{"formula": "LuCuGe", "sg": "P63mc", "xc": "r²SCAN", "conventional cell volume [Å³]": 105.8, "number of formula units Z": 2}
{"formula": "La2AlGa", "sg": "Amm2", "xc": "PBEsol", "unit-cell volume (8 atoms) [Å³]": 217.7}
{"formula": "PtFe", "sg": "R-3m", "xc": "PBEsol", "remark": "not the ground state", "cell volume (hexagonal axes, 12 atoms) [Å³]": 160.5}
{"formula": "AuCu7", "sg": "Fm-3m", "xc": "r2SCAN+rVV10", "volume of the conventional unit cell (32 atoms) [Å³]": 389.0}
{"formula": "CaLa2SiN", "sg": "P4/mmm", "xc": "TM", "cell volume (Z = 1) [Å³]": 118.7, "volume per atom [Å³]": 23.74}
{"formula": "Pd3Zn", "sg": "Pm-3m", "xc": "r²SCAN", "cell volume (Z = 1) [Å³]": 58.05}
{"formula": "CdAlPSe", "sg": "R3m", "xc": "r²SCAN", "unit cell volume (hexagonal axes, 12 atoms) [Å³]": 287.5}
{"formula": "C16H11Cl2NO4", "sg": "P-1", "xc": "r2SCAN+rVV10", "unit cell volume [Å³]": 715.4, "number of atoms in the cell": 68, "volume per atom [Å³]": 10.52}